Calculated properties

When iron monostannide [#12] (without spin polarization) is calculated with r²SCAN (remark: doubtful: it includes the strain energy of another functional's geometry), the energy relative to the ferromagnetic start is 667.1 meV per Fe atom.